Simulation summary

We ran r²SCAN with independent particles and HSE06's gap, at long wavelengths on orthorhombic BaZnOS (space group Cmcm) (gap: HSE06, wavelength: 589, thickness: 500) and found that its n(0) (IPA) is 2.14 and its static birefringence Δn (IPA) is 0.150.
When Al2Si2O7 (space group C2/c) (gap: G0W0, wavelength: 308, thickness: 500) is calculated with r²SCAN with independent particles and G0W0's gap, at long wavelengths, the n(0) (IPA) is 1.56 and the static birefringence Δn (IPA) is 0.013. Experiment gives Al2Si2O7 (high-pressure phase) a refractive index of 1.757 (at 589 nm, mean index, synthesised above about 100 kbar, possible OH content).